DFT results

Compound, Symmetry, Case, Theory, Remark, Result
Ni₆RuW₂, C2/m, -, DFT (r2SCAN), -, energy above hull 80 meV/atom; cohesive energy 5.56 eV/atom; states at Fermi level 0.75 per eV per atom; unenhanced Sommerfeld coefficient 15.84 mJ/(mol K²); density 12.66 g/cm³; formation energy with spin-orbit coupling 0.021 eV/atom
amorphous Fe56P18Si16Ta10, -, -, DFT (r2SCAN), a learned potential made the glass, vibrational entropy at 300 K 3.27 k_B per atom; zero-point energy 42.6 meV/atom
Mg2GeI6, P-31m, -, r2SCAN+rVV10, -, isochoric heat capacity (50 K) 121.5 J/(mol K); isochoric heat capacity (100 K) 181.8 J/(mol K); isochoric heat capacity (200 K) 211.5 J/(mol K); isochoric heat capacity (298 K) 218.7 J/(mol K); isochoric heat capacity (600 K) 223.2 J/(mol K); isochoric heat capacity (1000 K) 224.1 J/(mol K)
AuS₂V, R3̄m, pressurized to 20 GPa, PBEsol+DMFT, -, electronic heat capacity coefficient γ 4.472 mJ/(mol K²)